{"formula": "Mn2NiAuPb2", "sg": "R3m", "xc": "revPBE", "remark": "another spin order may be lower", "net magnetic moment [μB/formula unit]": 7.97}
{"formula": "rhombohedral Al7 Ni12", "sg": "R3̄", "xc": "r²SCAN", "total magnetization [μB per formula unit]": 0.00}
{"formula": "cubic Ni1 Sc1", "sg": "Pm3̄m", "xc": "r²SCAN", "net moment per formula unit [μB]": 0.00}
{"formula": "triclinic PbC₂N₂H₇I₂Br", "sg": "P1", "xc": "optB86b-vdW", "total magnetic moment per formula unit [μB]": 0.00}